First-principles data

crystal, space group, system, functional, remark, superconducting temperature with 0.05 electrons per atom in r2SCAN [K], superconducting temperature by anisotropic theory with 0.05 electrons per atom in r2SCAN [K], electron-phonon coupling λ with 0.05 electrons per atom in r2SCAN, logarithmic mean energy of the phonons that couple with 0.05 electrons per atom in r2SCAN [meV]
SrTiN2, P4/nmm, "carriers: electrons, per-atom: 0.05", r²SCAN, the doped crystal may be unstable, 0.3, 1.2, 0.34, 21.9